{"formula": "tetragonal Ga3IrRu2", "sg": "P4/mmm", "xc": "r2SCAN", "ΔE_f [eV per atom]": -0.40}
{"formula": "C15 Co2Zr", "xc": "MACE-MPA-0 (machine-learned potential)", "remark": "without LO-TO splitting", "highest Γ-point phonon frequency [1/cm]": 278}
{"formula": "monoclinic Fe2Ge2NSr2", "sg": "C2/m", "xc": "r2SCAN", "rigidity modulus [GPa]": 38.9, "E-modulus [GPa]": 94.9, "transverse contraction ratio": 0.22, "ρ [g cm⁻³]": 5.41, "incompressibility K [GPa]": 52.7, "universal anisotropy index A^U": 1.6}
{"formula": "monoclinic AsRbS3", "sg": "P2_1", "xc": "r²SCAN+rVV10", "occupied S 3p band center relative to the valence band maximum [eV]": -2.68}